crystal & space group & theory & undoped Seebeck coefficient (a, 900 K) [μV/K] \\
\hline
Ba$_3$BO$_3$As & P6$_3$/mmc, No. 194 & r2SCAN+SOC & -493 \\